Computed values

r²SCAN run on Np3LiRb2O12 (R-3m) finished: electrons per atom (filled shells, Rb 4p) = 6.0, band centre from the valence band top (filled shells, Rb 4p) = -9.56 eV, electrons per atom (filled shells, Np 6d) = 1.7, band centre from the valence band top (filled shells, Np 6d) = -3.53 eV, electrons per atom (filled shells, Np 5f) = 3.5, band centre from the valence band top (filled shells, Np 5f) = -2.22 eV
r²SCAN run on SiC (F-43m), W migration by the interstitial mechanism, 3C, charge +1, unpaired electrons: 1 finished: migration barrier (in all three dimensions) = 1.46 eV